DFT results

crystal; space group; case; theory; remark; result
monoclinic Cs4HClBr2; No. 10; -; DFT (LDA); -; theoretical lowest direct band-gap energy E_dir 3.093 eV
η6-Cu5Sn4; No. 5; -; DFT-r2SCAN; -; "plasma frequency ω_p 5.41 eV; rms electron group velocity at E_F 7.88 ×10⁵ m/s; product of resistivity and mean free path 14.2 ×10⁻¹⁶ Ω m²; minimum plasma frequency 5.09 eV; largest principal plasma frequency 5.70 eV; ρ_0λ along the best axis 13.2 ×10⁻¹⁶ Ω m²"
monoclinic Pd5Au7; No. 12; -; EAM (force field); -; "G_H 35.14 GPa; VRH-averaged elastic modulus E 98.79 GPa; ν (Hill average) 0.406; longitudinal wave speed c_L in a polycrystal 3.666 km s⁻¹; shear sound speed (polycrystalline) 1.461 km s⁻¹; Debye temperature from elastic constants 195.3 K"
Na2Ga3Sb3; Pnma; -; r2SCAN+rVV10; -; "C44 33.6 GPa; C55 20.6 GPa; C66 18.1 GPa"
orthorhombic HfRuSn; No. 62; -; DFT-r2SCAN; -; "solar absorptivity of the opaque material 48 %; daylight transmittance of a 10 nm film 23 %; hyperbolic spectral bandwidth Δ(ħω) 0.00 eV; average interband dielectric loss factor ε″ over the 800–2500 nm band 28"
rhombohedral HgGa4P4Se; No. 160; selenium monovacancy (V_Se); r2SCAN with HSE06 band edges; further charges may be stable; "(2+/0) level relative to the valence band maximum 0.04 eV; (2+/0) level's depth below the conduction band minimum 1.59 eV; (0/2−) level relative to the valence band maximum 0.88 eV; (0/2−) level's depth below the conduction band minimum 0.76 eV"
Sr4Te3Se; P2/c; (010) surface, ending in Sr2TeSe over Sr2Te2, from the bulk band edges; DFT-HSE06; -; surface ionisation energy 4.75 eV
monolayer PtSe2 on Rh(111); -; -; r2SCAN+rVV10; -; "work of separation without relaxation 1.904 J m⁻²; interfacial spacing 2.208 Å; WF of the contact 5.218 eV; E_vac(with sheet) − E_vac(without sheet) -0.115 eV"
monoclinic Zn4MnTe5; No. 8; -; r2SCAN+rVV10; -; K_0 50 GPa
amorphous Ga8Ge14Te78; -; -; r2SCAN+rVV10; "a learned potential made the glass; this method failed its lab check; its conductivities tend to be low"; "Allen–Feldman κ at 100 K 0.122 W m-1 K-1; Allen–Feldman κ at 150 K 0.126 W m-1 K-1; Allen–Feldman κ at 200 K 0.127 W m-1 K-1; Allen–Feldman κ at 250 K 0.128 W m-1 K-1; Allen–Feldman κ at 400 K 0.129 W m-1 K-1; Allen–Feldman κ at 500 K 0.129 W m-1 K-1"
SrMoSe4; I41/a; -; SOGGA11; -; electron band mass 0.96 m_0
cubic Ca6SnO8; No. 225; -; an estimate of Ce³⁺'s light (r2SCAN+U ΔSCF and a learned potential's force constants); -; "estimated Stokes shift of the Ce³⁺ emission 0.24 eV; estimated bandwidth of each component of the Ce³⁺ emission doublet at 300 K 206 meV"
orthorhombic Ti6CuGa5; No. 65; -; DFT-r2SCAN; -; "plasma frequency ω_p 3.55 eV; rms electron group velocity at E_F 3.47 ×10⁵ m/s; product of resistivity and mean free path 14.5 ×10⁻¹⁶ Ω m²; minimum plasma frequency 2.92 eV; largest principal plasma frequency 4.00 eV; ρ_0λ along the best axis 11.8 ×10⁻¹⁶ Ω m²"
hexagonal Y2Ir3Ge; No. 194; -; DFT-r2SCAN; -; resistivity–mean free path product along the worst axis 22.6 ×10⁻¹⁶ Ω m²
hexagonal La2Pt7Ga12; No. 174; -; DFT-r2SCAN; -; "Ga 4s orbital occupancy per atom 1.1; centroid of the occupied Ga 4s PDOS (E_F = 0) -7.05 eV; Ga 4p orbital occupancy per atom 2.1; centroid of the occupied Ga 4p PDOS (E_F = 0) -4.18 eV"
orthorhombic Bi2Te3; No. 62; -; r2SCAN+rVV10; -; barycentre of the filled part of the Te 5p band referenced to the valence band edge E_v -2.19 eV
Sr3Al2; Cmmm; -; DFT-r2SCAN; -; "ħω_p (intraband, unscreened) 2.53 eV; lowest of the three principal unscreened plasma energies 2.22 eV; energy of the lowest-lying plasmon 9.49 eV; quasi-static Q_LSPR (−ε_1/ε_2) at 633 nm 0.36; solar absorptivity of the opaque material 46 %; daylight transmittance of a 10 nm film 42 %"
NiAs-type BaO; No. 194; substitutional lutetium impurity at the barium site (Lu_Ba), x_Lu = 12.5%; r2SCANh; -; theoretical highest occupied to lowest unoccupied eigenvalue gap 0.000 eV
orthorhombic ErCuS2; No. 62; hydrogen at an interstitial site (H_i); r2SCAN with HSE06 band edges; -; "zero-phonon line (ZPL) for electron capture at q = 0 1.48 eV; Franck–Condon relaxation energy on electron trapping by the 0 charge state 0.45 eV; avg. phonon energy (e⁻ capture at q = 0) 71 meV; classical ΔE_b for nonradiative electron capture at charge 0 0.59 eV; PL peak position for radiative electron capture by the 0 charge state 1.03 eV; emission FWHM at 300 K for electron capture in charge state 0 0.45 eV"
tetragonal SrLa2YCo; No. 123; -; DFT-r2SCAN; -; V/N 34.3 A^3/atom
tetragonal Ca2ZnGa7; No. 115; neutral gallium antisite on the calcium site (Ga_Ca), simulation box of 30 atoms; HISS; -; average DOS within approximately ±0.4 eV of the Fermi level 0.199 states/eV per atom
triclinic Rb2KIF6; No. 2; -; r2SCAN shifted to the HSE06 gap; -; "static refractive index n(0) 1.53; electronic dielectric constant 2.35; n(589 nm) 1.55; zero-frequency electronic birefringence Δn(0) 0.154; Δn at 589 nm 0.167; ν_d 44"
scheelite-type LuVO4; I41/a; -; DFT-r2SCAN; -; "absolute value of the nuclear quadrupole coupling constant of vanadium 7.01 MHz; highest NQR transition frequency for V 1.50 MHz; EFG tensor eigenvalue V_zz for O 3.19 ×10²¹ V/m²; asymmetry parameter of the electric field gradient at O 0.65; absolute value of the nuclear quadrupole coupling constant of oxygen 1.97 MHz; highest NQR transition frequency for O 0.554 MHz"
tetragonal SrMgSbF; No. 129; substitutional oxygen impurity at the antimony site (O_Sb); DD-RSH-CAM; -; "(1+/0) level relative to the valence band maximum 1.96 eV; (1+/0) level's depth below the conduction band minimum 0.02 eV"
orthorhombic YGe3 (010) deposited on cubic GaAs (110); -; -; r2SCAN+rVV10; this method failed a lab check: work of separation; separation work 1.67 J m⁻²
trigonal ScInCu2O4; No. 164; 1/1 SL; DFT-PBEsol; -; ω_max(Γ) of the simulation cell 731.0 1/cm
ScHf2O6; P-62m; -; DFT-r2SCAN; -; "largest local moment 0.18 Bohr magnetons; saturation magnetic polarisation J_s 0.13 T; absolute spin polarisation at the Fermi level 94 %; energy gain of the FM state over the most stable alternative spin configuration 6 meV per magnetic atom"
rhombohedral NaInSe2 (10-14) deposited on tetragonal InGaAs2 (100) [zincblende (110)]; -; -; r2SCAN+rVV10; -; "separation work 0.563 J m⁻²; shortest film–substrate distance 2.70 Å; interface dipole (ID) -0.836 eV"
CaAuAs; P-6m2; +2.4% uniaxial strain along [1-100]; HSE12s; -; theoretical E_gap 0.00 eV
trigonal BiPdSbO6; No. 149; conduction electrons; r2SCAN+SOC; The undoped crystal's own electrons and holes change the coefficient by 10 μV/K or more up to 10¹⁸ per cm³ at 900 K, and the second set's often at heavier doping and lower temperature too. Those values hang on the gap, and on giving electrons and holes the same relaxation time. r2SCAN usually makes a gap too narrow. HSE06 gives these bands a gap of 1.62 eV; "peak relaxation-time-normalized power factor at 300 K 3.7 ×10¹⁰ W/(m K² s); peak relaxation-time-normalized power factor at 600 K 15 ×10¹⁰ W/(m K² s); peak relaxation-time-normalized power factor at 900 K 27 ×10¹⁰ W/(m K² s)"
rhombohedral CaPdCuAl; No. 160; -; DFT-r2SCAN; -; "absolute value of the nuclear quadrupole coupling constant of palladium 143 MHz; highest NQR transition frequency for Pd 42.9 MHz; EFG tensor eigenvalue V_zz for Cu 6.32 ×10²¹ V/m²; asymmetry parameter of the electric field gradient at Cu 0.00; absolute value of the nuclear quadrupole coupling constant of copper 33.6 MHz; highest NQR transition frequency for Cu 16.8 MHz"
tetragonal CdZnSn2As4; No. 82; conduction electrons; HSE06+SOC; -; "Seebeck coefficient (1e+18 cm⁻³ doping, 900 K) -212 μV K⁻¹; Seebeck coefficient (1e+19 cm⁻³ doping, 900 K) -112 μV K⁻¹"